Simulation summary

DFT (r2SCAN) run on monoclinic MnFeS3 (P2_1/m) (remark: doubtful) finished: lowest q = 0 optical phonon frequency ν_opt (minus sign if imaginary) = 102.6 cm-1